Within derived from AMSET without the carriers' screening of phonons (r2SCAN's bands fitted to HSE06's, with spin-orbit coupling), and from the phonons' Boltzmann equation (r2SCAN), hexagonal antiperovskite Ba3BiN is found to have a maximum p-type thermoelectric figure of merit at 600 K (κL scaled from 300 K) of 0.334.
stannite Cu2SiTe4Zn [I-42m, no. 121] was studied in derived from AMSET without the carriers' screening of phonons (r2SCAN's bands fitted to HSE06's, with spin-orbit coupling), and from the phonons' Boltzmann equation (r2SCAN+rVV10), where its maximum p-type thermoelectric figure of merit at 600 K (κL scaled from 300 K) equals 0.366.
SrSn2O3 [Pnma] was studied in derived from AMSET without the carriers' screening of phonons (r2SCAN's bands fitted to HSE06's, with spin-orbit coupling), and from the phonons' Boltzmann equation (r2SCAN), where its maximum p-type thermoelectric figure of merit at 600 K (κL scaled from 300 K) equals 0.118.